Calculated properties

Janus SnSSe was studied in DFT-LDA, where its volume of the conventional unit cell (3 atoms) equals 68.98 Å³.